Computed values

MgPdF6 [P-31c], at 300 K by r2SCAN meta-GGA -> frequency at 50% cumulative lattice thermal conductivity for 100 nm grains 77 cm-1, frequency at 90% cumulative lattice thermal conductivity for 100 nm grains 231 cm-1
K4Y3SbSe8 [No. 166], temperature: 300 K by r²SCAN+rVV10 -> frequency at 50% cumulative lattice thermal conductivity for 100 nm grains 62 cm-1, frequency at 90% cumulative lattice thermal conductivity for 100 nm grains 138 cm-1